{"formula": "ordered MgHf0.5Ti0.5N2", "sg": "P2/m", "xc": "DFT-PBEsol", "bulk modulus [GPa]": 201}
{"formula": "Li3 Lu3 Pb2 Te8", "sg": "R-3m", "xc": "r²SCAN+rVV10", "bulk modulus [GPa]": 38}
{"formula": "Pt1 V6 Zn1", "sg": "Pm-3", "xc": "DFT-r2SCAN", "bulk modulus [GPa]": 169}
{"formula": "Co1 P2 U1", "sg": "I4/mmm", "xc": "DFT-PBEsol", "bulk modulus [GPa]": 146}
{"formula": "Ga1 Ge1 Pt4 Sc2", "sg": "Amm2", "xc": "DFT-r2SCAN", "bulk modulus [GPa]": 167}
{"formula": "At6 C6", "sg": "P21/c", "xc": "r²SCAN+D3(BJ)", "bulk modulus [GPa]": 18}
{"formula": "Cr3 Fe1", "sg": "Pm-3n", "xc": "DFT-r2SCAN", "bulk modulus [GPa]": 102}
{"formula": "Cs2 Ge1 Se4", "sg": "C2/m", "xc": "r²SCAN+rVV10", "bulk modulus [GPa]": 16}